Pt3Si in C2/m; r²SCAN; unit cell volume (16 atoms): 238.2 Å³
body-centered cubic lithium metal; PET-OMAD-S (machine-learned potential); unit cell volume (2 atoms): 40.47 Å³
TiZnGa2 in P4/mmm; GGA-PBEsol; unit cell volume (4 atoms): 58.42 Å³; volume per atom: 14.61 Å³
Ag2Cl7KZn2 in #155; r²SCAN+rVV10; unit cell volume (hexagonal axes): 1241 Å³; number of formula units Z: 3